Simulation summary

α-PbO2-type SnO2 [Pbcn], -1.5% biaxial strain in the (100) plane by SOGGA => optical absorption threshold at 10 per micron 3.530 eV, spectral reflectance at 589 nm 15.50 %, refractive index at 589 nm 2.288, optical extinction coefficient at a wavelength of 589 nm 0.140, refractive index at 193 nm 2.192, optical extinction coefficient at a wavelength of 193 nm 0.729 [expt.: unstrained SnO2 (P42/mnm): refractive index 1.997 (at 589 nm)]